Simulation summary

Task: estimate the r2SCAN+rVV10 result for the Pd-Bi compound PdBi2 (#140).
Answer: formation energy -0.16 eV per atom

Q: What does revPBE+D3(BJ) give for CaSn2Ge2 (calcium tin germanide) (#164)?
A: The formation energy is -0.26 eV per atom.

Q: What does r2SCAN give for NiTe2 (nickel telluride) (#205)?
A: The formation energy is -0.16 eV per atom.
Measurements on NiTe2 (P-3m1) find a formation enthalpy of -21 kcal/mol, or -0.304 eV/atom (298 K).

Task: estimate the r2SCAN result for RbY3S4 (rubidium yttrium sulfide) (#166).
Answer: formation energy -2.20 eV per atom

Task: estimate the optB86b-vdW result for ZrTe3 (zirconium telluride) (#11).
Answer: formation energy -0.72 eV per atom

Q: What does r2SCAN give for ZrTaN3 (zirconium tantalum nitride) (#12)?
A: The formation energy is -1.35 eV per atom.

Q: What does r2SCAN give for the Rb-Au compound Rb2Au (#225)?
A: The formation energy is -0.18 eV per atom.

Task: estimate the HSEsol result for Ba3Ge7S17 (#1).
Answer: formation energy -0.85 eV per atom

Q: What does r2SCAN give for GdCoGe3 (gadolinium cobalt germanide) (#107)?
A: The formation energy is -0.48 eV per atom.

Q: What does PET-OMAD-S (machine-learned potential) give for Ti3NbC4 (titanium niobium carbide) (#221)?
A: The formation energy is -0.89 eV per atom.

Task: estimate the r2SCAN result for Ra2MgSi2O7 (#113).
Answer: formation energy -3.15 eV per atom

Q: What does r2SCAN give for TlCuHgSe2 (Pnma)?
A: The formation energy is -0.28 eV per atom.

Task: estimate the r2SCAN result for the Cs-Au compound CsAu4 (#63).
Answer: formation energy -0.20 eV per atom

Q: What does optB86b-vdW give for ZnSb2O3Cl2 (#62)?
A: The formation energy is -1.39 eV per atom.

Q: What does r2SCAN give for NiSnS (Pca21)?
A: The formation energy is -0.41 eV per atom.

Task: estimate the r2SCAN+rVV10 result for CsMgAuTe2 (I-4m2).
Answer: formation energy -0.88 eV per atom